Simulation summary

| crystal | symmetry | theory | EFG tensor eigenvalue Vzz for Fe [×10²¹ V/m²] | EFG asymmetry parameter η at the Fe site | EFG tensor eigenvalue Vzz for Ge [×10²¹ V/m²] | EFG asymmetry parameter η at the Ge site | Ge NQCC (absolute value) [MHz] | highest Ge NQR frequency [MHz] |
|---|---|---|---|---|---|---|---|---|
| Sc3Fe4Ge2Si2 | Immm, orthorhombic | r2SCAN | -5.08 | 0.23 | 9.70 | 0.25 | 46.0 | 7.62 |